Crystal & Space group & Theory & Result \\
\hline
orthorhombic Al$_{5}$Ag$_{3}$Sr$_{2}$ & #72 & DFT (r2SCAN) & energy above the convex hull 24 meV/atom; cohesive energy 3.29 eV per atom; density of states at the Fermi level 0.42 per eV per atom; Sommerfeld parameter γ from the bare DOS at E$_{F}$ 9.9 mJ/(mol K²); ρ 4.80 g/cm^3 \\
orthorhombic ZnPt$_{6}$Mg$_{5}$ & #71 & DFT (r2SCAN) & energy above the convex hull 28 meV/atom; cohesive energy 4.52 eV per atom; density of states at the Fermi level 0.28 per eV per atom; Sommerfeld parameter γ from the bare DOS at E$_{F}$ 7.9 mJ/(mol K²); ρ 12.35 g/cm^3; formation energy with SOC -0.799 eV per atom \\
monoclinic Al$_{12}$Mg$_{16}$Si & #8 & DFT (r2SCAN) & energy above the convex hull 36 meV/atom; cohesive energy 2.59 eV per atom; density of states at the Fermi level 0.37 per eV per atom; Sommerfeld parameter γ from the bare DOS at E$_{F}$ 25.2 mJ/(mol K²); ρ 2.18 g/cm^3 \\
orthorhombic SnAu$_{10}$Sr & #47 & DFT (r2SCAN) & energy above the convex hull 60 meV/atom; cohesive energy 3.48 eV per atom; density of states at the Fermi level 0.37 per eV per atom; Sommerfeld parameter γ from the bare DOS at E$_{F}$ 10.6 mJ/(mol K²); ρ 14.34 g/cm^3; formation energy with SOC -0.204 eV per atom \\